Computed values

Formula; Symmetry; Functional; Remark; Result
C8H2I3NO4Pb; P31; r2SCAN+rVV10 shifted to the HSE06 gap; -; "onset of direct absorption at 1 per μm 3.61 eV; computed onset above band gap 0.36 eV; onset of direct absorption at 10 per μm 4.11 eV; direct absorption at 589 nm 0.00 per μm; efficiency of an ideal solar cell 0.5 μm thick by direct absorption 1.1 %"
Ca₂Mg(PO₄)₂·2H₂O; P1̄, No. 2; r2SCAN shifted to the HSE06 gap; -; "onset of direct absorption at 1 per μm 8.22 eV; computed onset above band gap 0.74 eV; onset of direct absorption at 10 per μm 8.90 eV; direct absorption at 589 nm 0.00 per μm; efficiency of an ideal solar cell 0.5 μm thick by direct absorption 0.0 %"
CsYMgS₃; Cmcm, No. 63; r2SCAN+rVV10 shifted to the HSE06 gap; -; "onset of direct absorption at 1 per μm 3.97 eV; computed onset above band gap 0.09 eV; onset of direct absorption at 10 per μm 4.32 eV; direct absorption at 589 nm 0.00 per μm; efficiency of an ideal solar cell 0.5 μm thick by direct absorption 0.0 %"
LiBaAlF₆; P2₁/c, No. 14; r2SCAN shifted to the HSE06 gap; -; "onset of direct absorption at 1 per μm 10.05 eV; computed onset above band gap 0.18 eV; onset of direct absorption at 10 per μm 10.64 eV; direct absorption at 589 nm 0.00 per μm; efficiency of an ideal solar cell 0.5 μm thick by direct absorption 0.0 %"
RbBa₂VF₈; P2/m, No. 10; r2SCAN+U shifted to the HSE06 gap; -; "onset of direct absorption at 1 per μm 6.61 eV; computed onset above band gap 2.91 eV; direct absorption at 589 nm 0.00 per μm; efficiency of an ideal solar cell 0.5 μm thick by direct absorption 0.0 %"
SrI2·6H2O; P321; r2SCAN+rVV10 shifted to the HSE06 gap; -; "onset of direct absorption at 1 per μm 4.64 eV; computed onset above band gap 0.15 eV; onset of direct absorption at 10 per μm 6.07 eV; direct absorption at 589 nm 0.00 per μm; efficiency of an ideal solar cell 0.5 μm thick by direct absorption 0.0 %"
EuAl₂Si₂O₈; P3̄c1, No. 165; r2SCAN shifted to the HSE06 gap; -; "onset of direct absorption at 1 per μm 4.61 eV; computed onset above band gap 1.64 eV; onset of direct absorption at 10 per μm 5.01 eV; direct absorption at 589 nm 0.00 per μm; efficiency of an ideal solar cell 0.5 μm thick by direct absorption 0.1 %"
C24H34N4NiS4; P-1; r2SCAN+rVV10 shifted to the HSE06 gap; -; "onset of direct absorption at 1 per μm 4.06 eV; computed onset above band gap 0.45 eV; onset of direct absorption at 10 per μm 4.19 eV; direct absorption at 589 nm 0.00 per μm; efficiency of an ideal solar cell 0.5 μm thick by direct absorption 0.1 %"
Ba(PF6)F; P-1; r2SCAN shifted to the HSE06 gap; -; "onset of direct absorption at 1 per μm 9.27 eV; computed onset above band gap 0.59 eV; onset of direct absorption at 10 per μm 10.82 eV; direct absorption at 589 nm 0.00 per μm; efficiency of an ideal solar cell 0.5 μm thick by direct absorption 0.0 %"
InAlO₃; P6₃/mmc, No. 194; r2SCAN shifted to the HSE06 gap; -; "onset of direct absorption at 1 per μm 4.40 eV; computed onset above band gap 0.34 eV; onset of direct absorption at 10 per μm 5.53 eV; direct absorption at 589 nm 0.00 per μm; efficiency of an ideal solar cell 0.5 μm thick by direct absorption 0.0 %"
HgAl₂Cl₈; C2/c, No. 15; r2SCAN+rVV10 shifted to the HSE06 gap; -; "onset of direct absorption at 1 per μm 4.20 eV; computed onset above band gap 0.25 eV; onset of direct absorption at 10 per μm 4.40 eV; direct absorption at 589 nm 0.00 per μm; efficiency of an ideal solar cell 0.5 μm thick by direct absorption 0.0 %"
La2GdB10O19; C2; r2SCAN shifted to the HSE06 gap; -; "onset of direct absorption at 1 per μm 3.75 eV; computed onset above band gap 1.02 eV; onset of direct absorption at 10 per μm 7.28 eV; direct absorption at 589 nm 0.00 per μm; efficiency of an ideal solar cell 0.5 μm thick by direct absorption 0.3 %"
BiPuCl6; R-3; r2SCAN+rVV10 shifted to the HSE06 gap; -; "onset of direct absorption at 1 per μm 3.78 eV; computed onset above band gap 0.50 eV; onset of direct absorption at 10 per μm 5.24 eV; direct absorption at 589 nm 0.00 per μm; efficiency of an ideal solar cell 0.5 μm thick by direct absorption 0.4 %"
Dy(H₂PO₂)₃; C2/m, No. 12; r2SCAN+rVV10 shifted to the HSE06 gap; 4f levels left out; "onset of direct absorption at 1 per μm 7.13 eV; computed onset above band gap 0.40 eV; onset of direct absorption at 10 per μm 7.66 eV; direct absorption at 589 nm 0.00 per μm; efficiency of an ideal solar cell 0.5 μm thick by direct absorption 0.0 %"
Mg2ZnNiO4; P2/m; r2SCAN+U shifted to the HSE06 gap; -; "onset of direct absorption at 1 per μm 5.12 eV; computed onset above band gap 0.46 eV; onset of direct absorption at 10 per μm 5.51 eV; direct absorption at 589 nm 0.00 per μm; efficiency of an ideal solar cell 0.5 μm thick by direct absorption 0.0 %"
TlPbCrCl₆; P312, No. 149; r2SCAN+U+rVV10 shifted to the HSE06 gap; -; "onset of direct absorption at 1 per μm 3.16 eV; computed onset above band gap 0.10 eV; onset of direct absorption at 10 per μm 3.62 eV; direct absorption at 589 nm 0.00 per μm; efficiency of an ideal solar cell 0.5 μm thick by direct absorption 2.9 %"